Simulation summary

Task: estimate the DFT (r2SCAN) result for recoil-free γ-ray resonance absorption by tin-119 in Sr4CuSn8 (Pmm2, orthorhombic).
Answer: mean isomer shift against CaSnO3 or SnO2 2.21 mm/s